[r²SCAN+U] V2WO6 [P-31m, no. 162]: B_0 = 249 GPa
[r²SCAN+U] Na3CoO3 [P-1, no. 2]: single-axis rms displacement u_rms (Na, 298 K) = 0.116 Å, single-axis rms displacement u_rms (Co, 298 K) = 0.085 Å, single-axis rms displacement u_rms (O, 298 K) = 0.104 Å